DFT results

PdTiF6 (R-3, #148), temp. 600 K / r2SCAN meta-GGA / lattice thermal conductivity (a) 2.1 W/(m K) / lattice thermal conductivity (b) 2.1 W/(m K) / lattice thermal conductivity (c) 2.8 W/(m K)
sulvanite-type Cu3TaS4, temp. 600 K / r2SCAN meta-GGA / lattice thermal conductivity 2.2 W/(m K) / isotopically pure lattice thermal conductivity 2.2 W/(m K) / lattice thermal conductivity in 100 nm grains 1.5 W/(m K) / lattice thermal diffusivity 1.1 mm²/s / isochoric heat capacity 1.95 MJ/(m³ K) / heat capacity weighted anharmonic linewidth percent of frequency 6.0
cubic double perovskite Ba2MgWO6, temp. 300 K / r2SCAN meta-GGA / lattice thermal conductivity 7.6 W/(m K) / isotopically pure lattice thermal conductivity 7.6 W/(m K) / lattice thermal conductivity in 100 nm grains 5.1 W/(m K) / lattice thermal diffusivity 3.1 mm²/s / isochoric heat capacity 2.48 MJ/(m³ K) / heat capacity weighted anharmonic linewidth percent of frequency 1.6
CuMgZn2Se4 (I-42m, #121), temp. 300 K / r2SCAN meta-GGA (remark: metallic, and in good metals electrons carry most of the heat; the lattice part leaves out scattering by electrons, so may be too high) / lattice thermal conductivity 9.3 W/(m K) / isotopically pure lattice thermal conductivity 9.5 W/(m K) / lattice thermal conductivity in 100 nm grains 4.6 W/(m K) / lattice thermal diffusivity 5.5 mm²/s / isochoric heat capacity 1.70 MJ/(m³ K) / heat capacity weighted anharmonic linewidth percent of frequency 1.5
SrZnAsO (P-3m1, #164), temp. 300 K / r2SCAN meta-GGA / lattice thermal conductivity (a) 9.5 W/(m K) / lattice thermal conductivity (b) 9.5 W/(m K) / lattice thermal conductivity (c) 6.0 W/(m K)
CsDyS2 (R-3m), at 600 K / r2SCAN+rVV10 / lattice thermal conductivity 1.8 W/(m K) / isotopically pure lattice thermal conductivity 1.8 W/(m K) / lattice thermal conductivity in 100 nm grains 1.5 W/(m K) / lattice thermal diffusivity 1.3 mm²/s / isochoric heat capacity 1.43 MJ/(m³ K) / heat capacity weighted anharmonic linewidth percent of frequency 4.0
SnP2O7 (P-1, #2), temp. 600 K / r2SCAN meta-GGA / lattice thermal conductivity (a) 2.1 W/(m K) / lattice thermal conductivity (b) 1.9 W/(m K) / lattice thermal conductivity (c) 1.8 W/(m K)
BaSc2F8 (C2/m, #12), temp. 300 K / r2SCAN meta-GGA / lattice thermal conductivity 3.2 W/(m K) / isotopically pure lattice thermal conductivity 3.2 W/(m K) / lattice thermal conductivity in 100 nm grains 2.7 W/(m K) / lattice thermal diffusivity 1.1 mm²/s / isochoric heat capacity 2.87 MJ/(m³ K) / heat capacity weighted anharmonic linewidth percent of frequency 4.1
NiCrTiS4 (Imma, #74), temp. 600 K / r2SCAN meta-GGA (remark: metallic, and in good metals electrons carry most of the heat; the lattice part leaves out scattering by electrons, so may be too high) / lattice thermal conductivity (a) 3.0 W/(m K) / lattice thermal conductivity (b) 3.8 W/(m K) / lattice thermal conductivity (c) 2.7 W/(m K)
monoclinic CuNb2O6 (P21/c), at 300 K / r2SCAN meta-GGA / lattice thermal conductivity (a) 5.7 W/(m K) / lattice thermal conductivity (b) 2.8 W/(m K) / lattice thermal conductivity (c) 3.6 W/(m K)
MgFeIrO6 (P-31c, #163), temp. 600 K / r2SCAN+U (remark: metallic, and in good metals electrons carry most of the heat; the lattice part leaves out scattering by electrons, so may be too high) / lattice thermal conductivity (a) 2.8 W/(m K) / lattice thermal conductivity (b) 2.8 W/(m K) / lattice thermal conductivity (c) 2.8 W/(m K)
Mg2TaVO6 (R3, #146), temp. 600 K / r2SCAN+U / lattice thermal conductivity (a) 3.6 W/(m K) / lattice thermal conductivity (b) 3.6 W/(m K) / lattice thermal conductivity (c) 3.4 W/(m K)
Ca2HfSnN4 (P2/m), at 300 K / r2SCAN meta-GGA / lattice thermal conductivity 8.5 W/(m K) / isotopically pure lattice thermal conductivity 8.7 W/(m K) / lattice thermal conductivity in 100 nm grains 5.6 W/(m K) / lattice thermal diffusivity 3.4 mm²/s / isochoric heat capacity 2.53 MJ/(m³ K) / heat capacity weighted anharmonic linewidth percent of frequency 2.4
RuIrF6 (P312, #149), temp. 600 K / r2SCAN meta-GGA / lattice thermal conductivity (a) 3.9 W/(m K) / lattice thermal conductivity (b) 3.9 W/(m K) / lattice thermal conductivity (c) 5.7 W/(m K)
LuY3O6 (C2, #5), temp. 300 K / r2SCAN meta-GGA / lattice thermal conductivity (a) 10 W/(m K) / lattice thermal conductivity (b) 9.8 W/(m K) / lattice thermal conductivity (c) 9.9 W/(m K)
Al2SbTe4 (P4/nnc, #126), temp. 300 K / r2SCAN+rVV10 / lattice thermal conductivity 1.8 W/(m K) / isotopically pure lattice thermal conductivity 1.8 W/(m K) / lattice thermal conductivity in 100 nm grains 1.1 W/(m K) / lattice thermal diffusivity 1.5 mm²/s / isochoric heat capacity 1.19 MJ/(m³ K) / heat capacity weighted anharmonic linewidth percent of frequency 1.2
double perovskite La2ZnPtO6, temp. 600 K / r2SCAN meta-GGA / lattice thermal conductivity (a) 2.4 W/(m K) / lattice thermal conductivity (b) 2.0 W/(m K) / lattice thermal conductivity (c) 2.4 W/(m K)
orthorhombic Pb2MgWO6, temp. 300 K / r2SCAN meta-GGA / lattice thermal conductivity (a) 0.92 W/(m K) / lattice thermal conductivity (b) 1.6 W/(m K) / lattice thermal conductivity (c) 1.2 W/(m K)
BaCa2P2 (P-3m1, #164), temp. 300 K / r2SCAN+rVV10 / lattice thermal conductivity 4.2 W/(m K) / isotopically pure lattice thermal conductivity 4.2 W/(m K) / lattice thermal conductivity in 100 nm grains 2.7 W/(m K) / lattice thermal diffusivity 3.3 mm²/s / isochoric heat capacity 1.27 MJ/(m³ K) / heat capacity weighted anharmonic linewidth percent of frequency 1.6
VF4 (P2_1/c, #14), temp. 300 K / r2SCAN+U+rVV10 / lattice thermal conductivity 2.6 W/(m K) / isotopically pure lattice thermal conductivity 2.6 W/(m K) / lattice thermal conductivity in 100 nm grains 2.4 W/(m K) / lattice thermal diffusivity 0.96 mm²/s / isochoric heat capacity 2.72 MJ/(m³ K) / heat capacity weighted anharmonic linewidth percent of frequency 5.2
Ga3SiCN3 (Pm, #6), temp. 600 K / r2SCAN meta-GGA / lattice thermal conductivity (a) 47 W/(m K) / lattice thermal conductivity (b) 62 W/(m K) / lattice thermal conductivity (c) 49 W/(m K)
YAuGeS3 (Pnma, #62), temp. 300 K / r2SCAN meta-GGA / lattice thermal conductivity (a) 0.67 W/(m K) / lattice thermal conductivity (b) 0.84 W/(m K) / lattice thermal conductivity (c) 0.45 W/(m K)
YCr(BO3)2 (R-3), at 600 K / r2SCAN+U / lattice thermal conductivity 6.0 W/(m K) / isotopically pure lattice thermal conductivity 6.1 W/(m K) / lattice thermal conductivity in 100 nm grains 4.5 W/(m K) / lattice thermal diffusivity 1.7 mm²/s / isochoric heat capacity 3.43 MJ/(m³ K) / heat capacity weighted anharmonic linewidth percent of frequency 2.4
Mg2Al3CrS8 (R-3m, #166), temp. 600 K / r2SCAN meta-GGA / lattice thermal conductivity (a) 5.5 W/(m K) / lattice thermal conductivity (b) 5.5 W/(m K) / lattice thermal conductivity (c) 6.5 W/(m K)
Sc3InS6 (R3, #146), temp. 600 K / r2SCAN meta-GGA / lattice thermal conductivity (a) 1.5 W/(m K) / lattice thermal conductivity (b) 1.5 W/(m K) / lattice thermal conductivity (c) 1.7 W/(m K)
YCuMgSe3 (P2_1/m, #11), temp. 300 K / r2SCAN meta-GGA / lattice thermal conductivity (a) 1.5 W/(m K) / lattice thermal conductivity (b) 2.4 W/(m K) / lattice thermal conductivity (c) 1.3 W/(m K)
monoclinic NdAl3(BO3)4 (C2/c, #15), temp. 600 K / r2SCAN meta-GGA / lattice thermal conductivity (a) 4.3 W/(m K) / lattice thermal conductivity (b) 5.2 W/(m K) / lattice thermal conductivity (c) 3.1 W/(m K)
Na3BO3 (P2_1/c, #14), temp. 300 K / r2SCAN meta-GGA / lattice thermal conductivity (a) 2.0 W/(m K) / lattice thermal conductivity (b) 1.6 W/(m K) / lattice thermal conductivity (c) 1.9 W/(m K)
CoAlO3 (R-3, #148), temp. 300 K / r2SCAN+U / lattice thermal conductivity (a) 44 W/(m K) / lattice thermal conductivity (b) 44 W/(m K) / lattice thermal conductivity (c) 42 W/(m K)
Bi4Te5S (Cm), at 300 K / r2SCAN+rVV10 / lattice thermal conductivity (a) 0.48 W/(m K) / lattice thermal conductivity (b) 1.4 W/(m K) / lattice thermal conductivity (c) 1.3 W/(m K)
Ni2WSe4 (I-42m, #121), temp. 300 K / r2SCAN+rVV10 / lattice thermal conductivity (a) 5.0 W/(m K) / lattice thermal conductivity (b) 5.0 W/(m K) / lattice thermal conductivity (c) 1.0 W/(m K)
YHfSbO6 (P-31c, #163), temp. 600 K / r2SCAN meta-GGA / lattice thermal conductivity 4.2 W/(m K) / isotopically pure lattice thermal conductivity 4.2 W/(m K) / lattice thermal conductivity in 100 nm grains 3.1 W/(m K) / lattice thermal diffusivity 1.4 mm²/s / isochoric heat capacity 2.90 MJ/(m³ K) / heat capacity weighted anharmonic linewidth percent of frequency 2.7